First-principles data

Formula	Space group	Method	Volume of the unit cell (Z = 2) [Å³]
HfN4RbTi2	P21/m, #11	r²SCAN	197.8